Simulation summary

r²SCAN run on BiGePd₆ (space group P4/mmm) finished: R(450 nm) = 66 %, R(550 nm) = 67 %, R(633 nm) = 67 %, R(650 nm) = 67 %